According to r²SCAN+rVV10, Cs3LaSm2S6 (C2/m) has a NN Sm–S separation of 2.83 angstrom, a NN La–S separation of 2.90 angstrom and a NN Cs–S separation of 3.46 angstrom.
At the r²SCAN level, LaPd4In2 (I4/mmm) shows a dNN(Pd–Pd) of 2.76 angstrom, a NN Pd–In separation of 2.86 angstrom and a NN La–Pd separation of 2.89 angstrom.
According to r²SCAN, CaLaCu₃ (No. 63) has a dNN(Cu–Cu) of 2.46 angstrom, a NN Ca–Cu separation of 2.95 angstrom and a NN La–Cu separation of 3.16 angstrom.
At the r²SCAN level, Mg₆Ir₁₁B₅ (No. 25) shows a NN Ir–B separation of 2.12 angstrom, a dNN(Mg–Mg) of 2.65 angstrom and a NN Mg–Ir separation of 2.66 angstrom.